Within r2SCAN, YAu₈Zn₄ intermetallic [I4/mmm, #139] is found to have a bulk modulus of 115 GPa.

Within RPA, GaNTi₂ MAX phase (using the r²SCAN-relaxed structure) is found to have a bulk modulus of 171 GPa. Measurements on GaNTi2 (P63/mmc) find a bulk modulus of 189 GPa (hexagonal, fit to compression data up to about 50 GPa).

Within PBEsol, CrMn₂Ni intermetallic [P4/mmm, #123] (remark: doubtful) is found to have a bulk modulus of 176 GPa.

Within r2SCAN, C₂Ho₂Te [C2/c, #15] is found to have a bulk modulus of 82 GPa.

the barium scandium nickel phosphide BaScNi₄P₄ [P4/mmm, #123] was studied in r2SCAN, where its bulk modulus equals 109 GPa.

Within r2SCAN+D3, Pt is found to have a bulk modulus of 286 GPa. In experiments on it, the bulk modulus is 278 GPa (compressibility).

CaCrLaO₆Ta [Pc, #7] was studied in r2SCAN+U, where its bulk modulus equals 129 GPa.

Within r2SCAN, YMg₇Zr₂ intermetallic [P6̄m2, #187] is found to have a bulk modulus of 47 GPa.

La2Cu(SeO3)4 [P21/c] was studied in r2SCAN, where its bulk modulus equals 52 GPa.

Within SevenNet-0 (machine-learned potential), Ta2TiN3 [Amm2] is found to have a bulk modulus of 319 GPa.

Mg₄Ag₃ intermetallic [I4/mmm, #139] was studied in r2SCAN, where its bulk modulus equals 63 GPa.

Within r2SCAN, ZrMnCu4 [F-43m] is found to have a bulk modulus of 139 GPa.